Crystal  Symmetry  Functional  Result
orthorhombic BeCuHgS3  Imm2, orthorhombic  PET-OMat-S (machine-learned potential)  unit cell volume (12 atoms) 228.8 Å³
Ir3Rh2Cu2  Imm2  PET-OMAD-S (machine-learned potential)  cell volume (14 atoms) 184.9 Å³
SrZn2AsP  P21/m  r²SCAN  unit cell volume 214.0 Å³; number of formula units Z 2
rhombohedral KLaO2  R-3m, rhombohedral  LDA  cell volume V (hexagonal axes, 12 atoms) 210.6 Å³
tetragonal AlNi4  I4/m, tetragonal  HSE06  unit cell volume (Z = 2) 108.7 Å³
hexagonal CHf2Mo2N3  P-6m2, hexagonal  PET-OMat-S (machine-learned potential)  unit-cell volume 89.94 Å³; number of formula units Z 1
tetragonal Ca2GeO6Ti  I4/m, tetragonal  PBEsol  cell volume 215.6 Å³; number of atoms in the cell 20
tetragonal CaIn2S4  I422, tetragonal  MACE-MPA-0 (machine-learned potential)  unit cell volume (Z = 2) 350.7 Å³
monoclinic Ge4Pt2Rh  C2/m, monoclinic  SevenNet-0 (machine-learned potential)  unit cell volume 238.4 Å³; number of formula units Z 2
hexagonal Cr2Ru3Si  P63/mmc, hexagonal  PBE  volume of the conventional unit cell 168.4 Å³; number of formula units Z 2; volume per atom 14.03 Å³
tetragonal Co5Fe3  P4/mmm, tetragonal  r²SCAN  conventional cell volume 90.40 Å³; number of formula units Z 1; volume per atom 11.30 Å³
CsNaGeF6  P312  PBE0  volume of the conventional unit cell 173.5 Å³; number of formula units Z 1
trigonal AgAl  P3m1, trigonal  MACE-MPA-0 (machine-learned potential)  cell volume (Z = 2) 67.54 Å³
orthorhombic Cl5GaSn  Immm, orthorhombic  PBEsol  unit cell volume (Z = 2) 385.3 Å³
tetragonal ordered W1.5Mo0.5Cr  P4/mmm, tetragonal  r2SCAN+rVV10  unit cell volume 85.72 Å³; number of atoms in the cell 6; volume per atom 14.29 Å³
Hf3Zr3FeSb2  P-62m  PET-OMat-S (machine-learned potential)  conventional cell volume 189.3 Å³; number of atoms in the cell 9
monoclinic Nb2O4Sr  P21/c, monoclinic  r²SCAN  conventional cell volume 375.5 Å³; number of formula units Z 4
orthorhombic Co6GeSi2Zn3  Cmmm, orthorhombic  HSE06  unit-cell volume 263.9 Å³; number of atoms in the cell 24
cubic Ba4NaO12Sb3  Im-3m, cubic  r²SCAN  unit-cell volume 572.0 Å³; number of formula units Z 2
tetragonal CrO6Sr2W  I4/m, tetragonal  r²SCAN  unit cell volume (20 atoms) 240.0 Å³
Ca3Al2Si3O12  Ia-3d  r²SCAN  unit cell volume 1662 Å³; number of atoms in the cell 160
trigonal C3Si2Zr  P3m1, trigonal  PET-OMAD-S (machine-learned potential)  conventional cell volume 146.5 Å³; number of formula units Z 2
monoclinic KLaS4Si  P21/m, monoclinic  PET-OMat-S (machine-learned potential)  unit cell volume 375.2 Å³; number of formula units Z 2
Cs2Ni3S4  Fmmm  SevenNet-0+D3(BJ) (machine-learned potential)  unit cell volume (36 atoms) 833.7 Å³